Computed values

At the DFT (PBE) level, CsCdAuS2 (space group Cmme) shows a unit cell volume (20 atoms) of 604.2 Å³.